[r2SCAN+rVV10] HgLuRbTe3 in Cmcm, no. 63: E_f = -1.09 eV atom⁻¹
[r²SCAN] LaPt2ZnGa in I-4m2: E_f = -0.96 eV atom⁻¹
[GGA-PBEsol] B2O6PtSi in R-3, no. 148: E_f = -1.85 eV atom⁻¹
[GGA-PBEsol] N3Ta2W in P-62c, no. 190: E_f = -0.92 eV atom⁻¹
[r²SCAN] ZnNbN in Pm: E_f = -0.86 eV atom⁻¹
[GGA-PBEsol] zinc molybdate in C2/c, no. 15: E_f = -1.82 eV atom⁻¹; vs measured: ZnMoO4 (P-1): formation enthalpy -1139.7 kJ/mol
[r²SCAN] AuInSn in P42/mmc: E_f = -0.18 eV atom⁻¹
[SevenNet-0 (machine-learned potential)] AlF5KRb in Pmmm, no. 47: E_f = -3.23 eV atom⁻¹
[r²SCAN] K2P3 in Fddd, no. 70: E_f = -0.57 eV atom⁻¹
[GGA-PBEsol] CuOPbSe in P4/nmm, no. 129: E_f = -0.61 eV atom⁻¹
[r2SCANh] HgO5Ti2 in P-1, no. 2: E_f = -2.61 eV atom⁻¹
[r2SCAN+rVV10] Cs3Se8Y3Zr in R-3m, no. 166: E_f = -1.95 eV atom⁻¹
[r²SCAN] ordered CaMg1.5Zn0.5 in P6_3/mmc, no. 194: E_f = -0.16 eV atom⁻¹
[r²SCAN] KLaSeTe in R3m, no. 160: E_f = -1.93 eV atom⁻¹
[r2SCAN+rVV10] C15 YFe2 in Fd-3m: E_f = 0.04 eV atom⁻¹
[r2SCAN+rVV10] C30H41KO6Si in R3m, no. 160: E_f = -0.18 eV atom⁻¹